First-principles data

crystal & space group & case & functional & cleavage energy [J/m2] \\
\hline
CdCl$_{2}$ & R$\bar{3}$m & freestanding sheet, 4L & PBE+D3(BJ) & 0.20 \\
1T-SnSe2 & P-3m1 & sheet, 5 layers & PET-MAD-S 1.6+D3(BJ) (machine-learned potential) & 0.32 \\
1T-HfSe$_{2}$ & P$\bar{3}$m1 & freestanding sheet, 2L & PBE+D3(BJ) & 0.46 \\
Ga2Te2ClI & P2/m & sheet, 3 layers & PBE+D3(BJ) & 0.26 \\